First-principles data

Within r²SCAN, CaB2C6 in Fmm2, No. 42 (at 600 K) is found to have a frequency at 50% cumulative lattice thermal conductivity for 100 nm grains of 597 1/cm and a frequency at 90% cumulative lattice thermal conductivity for 100 nm grains of 984 1/cm.

Within r²SCAN+rVV10, Ba2Cd2O2TeS in P3m1, No. 156 is found to have an energy above hull (E_hull) of 11 meV per atom, an atomization energy per atom of 4.12 eV atom⁻¹, a crystallographic density D_x of 5.61 g/cm3 and a heat of formation with spin-orbit effects included of -1.823 eV atom⁻¹.

Within r²SCAN+rVV10, MgGa2Te2Se2 in C2, No. 5 is found to have a bulk-to-shear modulus ratio of 1.89, a longitudinal sound velocity of 3.59 km/s, a shear-wave speed c_s of 2.00 km/s, an average speed of sound of 2.23 km/s, a Debye temp. of 217 K and a κ_ph,min of 0.45 W/m·K.

Within r²SCAN+rVV10, C8H20ClLiO8 in C2/c, No. 15 is found to have an energy separation ΔE to the next valence band of 0.00 eV.

Within r²SCAN+U+rVV10, the potassium thallium vanadium chloride KTl2VCl6 in R-3, No. 148 is found to have a mean K Bader volume of 20.2 Å³, a mean Tl Bader volume of 33.3 Å³, a mean V Bader volume of 9.3 Å³ and a mean Cl Bader volume of 30.6 Å³.

LaYCu2Al6 in Amm2 was studied in r²SCAN+SOC, where its D(E) averaged from about 0.2 eV below to about 0.2 eV above E_F equals 0.251 states/eV per atom.

Within r²SCAN with HSE06 band edges, substitutional N on the O site in Sr7Zr(BO3)6 in R-3, No. 148 (site 18f at 0.04 0.16 0.38) is found to have a zero-phonon line energy E_ZPL for capture of an electron by the defect with charge 0 of 3.61 eV, a lattice reorganization energy λ (e⁻ capture, initial q = 0) of 1.27 eV, an average vibrational quantum for electron capture by a centre of charge 0 of 77 meV, a lower limit of the Huang-Rhys parameter for electron capture at q = 0 of 16.6, a classical ΔE_b for nonradiative electron capture at charge 0 of 1.07 eV and an emission peak energy for radiative electron capture in charge state 0 of 2.33 eV.

Within WC, Ga4N3F3 in Cm, No. 8 is found to have a ΔH_f of -1.33 eV atom⁻¹.